First-principles data

DFT-r2SCAN gives monoclinic ZnLi2SiSe2S2 (C2) a lowest zone-centre optic mode frequency (negative when imaginary) of 83.22 cm⁻¹, a direction-averaged optical dielectric constant of 4.714 and a n_∞ (orientational average) of 2.171.